Simulation summary

When monoclinic Na2Pb3NpS6 (C2/m) is calculated with HSE06 hybrid DFT, the calculated least direct gap is 2.25 eV.